| crystal | symmetry | theory | result |
|---|---|---|---|
| Zn2AuSc | F-43m | r²SCAN | unscreened plasma energy of free electrons 5.35 eV; lowest plasmon 13.01 eV; plasmonic quality −ε1/ε2 at 633 nm 0.66; sunlight absorbed by an opaque piece 41 %; daylight through a 10 nm film 36 %; mean interband ε2 from 800 to 2500 nm 28 |
| Bi5PtBa2 | I4mm | r2SCAN+rVV10 | unscreened plasma energy of free electrons 3.68 eV; least unscreened plasma energy over polarisations 3.03 eV; lowest plasmon 10.18 eV; plasmonic quality −ε1/ε2 at 633 nm 0.26; sunlight absorbed by an opaque piece 41 %; daylight through a 10 nm film 31 % |
| Ga4In2Zn3 | Fmmm | r²SCAN | unscreened plasma energy of free electrons 8.27 eV; least unscreened plasma energy over polarisations 7.97 eV; lowest plasmon 12.50 eV; plasmonic quality −ε1/ε2 at 633 nm 1.9; sunlight absorbed by an opaque piece 12 %; daylight through a 10 nm film 10 % |
| Zr6PtGe2 | P-62m | r²SCAN | unscreened plasma energy of free electrons 3.09 eV; least unscreened plasma energy over polarisations 2.12 eV; lowest plasmon 16.31 eV; plasmonic quality −ε1/ε2 at 633 nm 0.12; sunlight absorbed by an opaque piece 42 %; daylight through a 10 nm film 23 % |
| Ba2YZn6 | P6/mmm | r²SCAN | unscreened plasma energy of free electrons 4.22 eV; least unscreened plasma energy over polarisations 3.94 eV; lowest plasmon 10.59 eV; plasmonic quality −ε1/ε2 at 633 nm 1.1; sunlight absorbed by an opaque piece 33 %; daylight through a 10 nm film 46 % |
| ordered Ba0.5Sr0.5 | Cmmm | r²SCAN | unscreened plasma energy of free electrons 2.17 eV; least unscreened plasma energy over polarisations 1.99 eV; lowest plasmon 7.16 eV; plasmonic quality −ε1/ε2 at 633 nm 0.72; sunlight absorbed by an opaque piece 43 %; daylight through a 10 nm film 55 % |
| Rh4Sc3As4 | Immm | r²SCAN | unscreened plasma energy of free electrons 2.74 eV; least unscreened plasma energy over polarisations 2.00 eV; lowest plasmon 19.46 eV; sunlight absorbed by an opaque piece 50 %; daylight through a 10 nm film 23 %; width of hyperbolic range 0.00 eV |
| Zn2Pd4TiMg | P4/mmm | r²SCAN | unscreened plasma energy of free electrons 4.91 eV; least unscreened plasma energy over polarisations 3.67 eV; sunlight absorbed by an opaque piece 41 %; daylight through a 10 nm film 22 %; width of hyperbolic range 0.00 eV; mean interband ε2 from 800 to 2500 nm 25 |
| Sr2LaZn6 | P6/mmm | r²SCAN | unscreened plasma energy of free electrons 4.32 eV; least unscreened plasma energy over polarisations 4.04 eV; lowest plasmon 11.09 eV; plasmonic quality −ε1/ε2 at 633 nm 1.3; sunlight absorbed by an opaque piece 29 %; daylight through a 10 nm film 46 % |
| WNb2B2 | P4/mbm | r²SCAN | unscreened plasma energy of free electrons 3.55 eV; least unscreened plasma energy over polarisations 3.26 eV; lowest plasmon 23.21 eV; sunlight absorbed by an opaque piece 42 %; daylight through a 10 nm film 20 %; width of hyperbolic range 0.00 eV |
| Rh2NiMg | P4/mmm | r²SCAN | unscreened plasma energy of free electrons 4.60 eV; lowest plasmon 15.95 eV; plasmonic quality −ε1/ε2 at 633 nm 0.66; sunlight absorbed by an opaque piece 28 %; daylight through a 10 nm film 22 %; width of hyperbolic range 0.00 eV |
| AlInZn | P2_1/m | r²SCAN | unscreened plasma energy of free electrons 7.41 eV; least unscreened plasma energy over polarisations 6.24 eV; lowest plasmon 12.38 eV; plasmonic quality −ε1/ε2 at 633 nm 0.90; sunlight absorbed by an opaque piece 20 %; daylight through a 10 nm film 10 % |
| AuPd5Sc6 | Cmmm | r²SCAN | unscreened plasma energy of free electrons 6.20 eV; least unscreened plasma energy over polarisations 6.12 eV; lowest plasmon 11.06 eV; plasmonic quality −ε1/ε2 at 633 nm 0.94; sunlight absorbed by an opaque piece 37 %; daylight through a 10 nm film 61 % |
| Al5CoCr | P4/mmm | r²SCAN | unscreened plasma energy of free electrons 4.70 eV; least unscreened plasma energy over polarisations 3.99 eV; lowest plasmon 17.12 eV; sunlight absorbed by an opaque piece 46 %; daylight through a 10 nm film 26 %; width of hyperbolic range 0.00 eV |
| Ga2Fe6C | P4/mmm | r²SCAN | unscreened plasma energy of free electrons 2.72 eV; least unscreened plasma energy over polarisations 1.79 eV; lowest plasmon 17.90 eV; sunlight absorbed by an opaque piece 46 %; daylight through a 10 nm film 25 %; width of hyperbolic range 0.00 eV |
| SrPd2Bi3 | C2/m | r2SCAN+rVV10 | unscreened plasma energy of free electrons 3.32 eV; least unscreened plasma energy over polarisations 2.38 eV; lowest plasmon 12.25 eV; plasmonic quality −ε1/ε2 at 633 nm 0.39; sunlight absorbed by an opaque piece 37 %; daylight through a 10 nm film 27 % |
| Ni5Si3 | C2/c | r²SCAN | unscreened plasma energy of free electrons 3.67 eV; least unscreened plasma energy over polarisations 3.52 eV; lowest plasmon 20.37 eV; plasmonic quality −ε1/ε2 at 633 nm 0.33; sunlight absorbed by an opaque piece 41 %; daylight through a 10 nm film 34 % |
| LaBaSe2 | P6_3/mmc | r2SCAN+rVV10 | unscreened plasma energy of free electrons 3.30 eV; least unscreened plasma energy over polarisations 3.19 eV; lowest plasmon 1.57 eV; width of clear window above plasmon 0.00 eV; sunlight absorbed by an opaque piece 67 %; daylight through a 10 nm film 83 % |
| AgSb5 | Cmmm | r2SCAN+rVV10 | unscreened plasma energy of free electrons 7.72 eV; least unscreened plasma energy over polarisations 7.42 eV; lowest plasmon 15.09 eV; plasmonic quality −ε1/ε2 at 633 nm 1.2; sunlight absorbed by an opaque piece 17 %; daylight through a 10 nm film 14 % |
| Ga2ZnRhCa | I-4m2 | r²SCAN | unscreened plasma energy of free electrons 5.48 eV; least unscreened plasma energy over polarisations 4.78 eV; lowest plasmon 13.71 eV; plasmonic quality −ε1/ε2 at 633 nm 0.66; sunlight absorbed by an opaque piece 33 %; daylight through a 10 nm film 42 % |
| Ni2Cu | P-3m1 | r²SCAN | unscreened plasma energy of free electrons 6.75 eV; least unscreened plasma energy over polarisations 6.44 eV; lowest plasmon 4.93 eV; width of clear window above plasmon 0.00 eV; plasmonic quality −ε1/ε2 at 633 nm 0.68; sunlight absorbed by an opaque piece 28 % |
| InIrMg3 | P2_1/m | r²SCAN | unscreened plasma energy of free electrons 4.81 eV; least unscreened plasma energy over polarisations 3.87 eV; lowest plasmon 12.84 eV; plasmonic quality −ε1/ε2 at 633 nm 0.09; sunlight absorbed by an opaque piece 39 %; daylight through a 10 nm film 24 % |
| Ru4TaY3 | P4/mmm | r²SCAN | unscreened plasma energy of free electrons 5.05 eV; least unscreened plasma energy over polarisations 4.14 eV; lowest plasmon 11.82 eV; sunlight absorbed by an opaque piece 44 %; daylight through a 10 nm film 28 %; width of hyperbolic range 0.00 eV |
| SnSc | Pnma | r²SCAN | unscreened plasma energy of free electrons 3.36 eV; least unscreened plasma energy over polarisations 1.92 eV; lowest plasmon 14.26 eV; sunlight absorbed by an opaque piece 50 %; daylight through a 10 nm film 28 %; width of hyperbolic range 0.09 eV |
| Ga4Ta2Zr | I4/mmm | r²SCAN | unscreened plasma energy of free electrons 2.59 eV; least unscreened plasma energy over polarisations 2.49 eV; lowest plasmon 16.95 eV; sunlight absorbed by an opaque piece 45 %; daylight through a 10 nm film 25 %; width of hyperbolic range 0.00 eV |
| Zn3Fe | P6_3/mmc | r²SCAN | unscreened plasma energy of free electrons 3.22 eV; least unscreened plasma energy over polarisations 2.71 eV; lowest plasmon 14.34 eV; sunlight absorbed by an opaque piece 40 %; daylight through a 10 nm film 21 %; width of hyperbolic range 0.00 eV |
| Sn3CuHf5 | P6_3/mcm | r²SCAN | unscreened plasma energy of free electrons 2.88 eV; least unscreened plasma energy over polarisations 2.14 eV; lowest plasmon 16.20 eV; sunlight absorbed by an opaque piece 48 %; daylight through a 10 nm film 27 %; width of hyperbolic range 0.00 eV |
| Cu3Te2 | P2_1/m | r²SCAN | unscreened plasma energy of free electrons 3.45 eV; least unscreened plasma energy over polarisations 2.20 eV; lowest plasmon 15.60 eV; sunlight absorbed by an opaque piece 56 %; daylight through a 10 nm film 46 %; width of hyperbolic range 0.04 eV |
| Zn3Au2Pd | P4/mmm | r²SCAN | unscreened plasma energy of free electrons 8.46 eV; least unscreened plasma energy over polarisations 7.75 eV; lowest plasmon 11.79 eV; plasmonic quality −ε1/ε2 at 633 nm 4.7; sunlight absorbed by an opaque piece 18 %; daylight through a 10 nm film 54 % |
| W2FePt | P4/mmm | r²SCAN | unscreened plasma energy of free electrons 5.16 eV; least unscreened plasma energy over polarisations 3.99 eV; lowest plasmon 15.34 eV; plasmonic quality −ε1/ε2 at 633 nm 0.10; sunlight absorbed by an opaque piece 35 %; daylight through a 10 nm film 15 % |
| PtRhFe2 | P4/mmm | r²SCAN | unscreened plasma energy of free electrons 4.34 eV; least unscreened plasma energy over polarisations 3.32 eV; lowest plasmon 23.23 eV; plasmonic quality −ε1/ε2 at 633 nm 0.04; sunlight absorbed by an opaque piece 35 %; daylight through a 10 nm film 9 % |
| SrRu2Ga5 | Immm | r²SCAN | unscreened plasma energy of free electrons 3.95 eV; least unscreened plasma energy over polarisations 3.06 eV; lowest plasmon 13.87 eV; plasmonic quality −ε1/ε2 at 633 nm 0.43; sunlight absorbed by an opaque piece 41 %; daylight through a 10 nm film 33 % |